Computed values

Within HSEsol, vacancy-ordered double perovskite SnK$_{2}$Br$_{6}$ (Fm$\bar{3}$m) is found to have a mean atomic volume of 32 Å³/atom.

Within r2SCAN+U, MnSr$_{4}$O$_{5}$ (R$\bar{3}$m) is found to have a density ρ of 5.11 g/cm3.